Computed values

Te2I [P4/mmm]
functional: r²SCAN+rVV10
density: 6.31 g/cm³
energy above competing phases: 145 meV/atom
cohesive energy: 2.08 eV/atom
states at Fermi level: 0.54 per eV per atom
experiment: Te2I (orthorhombic, Pnma): density = 5.88 g/cm³

Ba₂CuO₆Sb [No. 225]
functional: r²SCAN
density: 7.01 g/cm³
cohesive energy: 4.76 eV/atom
states at Fermi level: 0.05 per eV per atom